InP (indium phosphide), vacancy–Sn complex (VIn–SnIn) | r2SCAN (remark: Sn_In–v_In can rearrange into a lower defect) | lowest obtained energy ΔE_min at 5.91 Å defect spacing and charge -2, measured from the closest-pair configuration 0.26 eV
monoclinic hafnium oxide, Y–La complex (YHf–LaHf) | r2SCAN | lowest obtained energy ΔE_min at 4.54 Å defect spacing and charge -2, measured from the closest-pair configuration -0.04 eV